When Cd7HgS8 (space group #156) is calculated with Stillinger-Weber (force field), the bulk modulus is 62 GPa.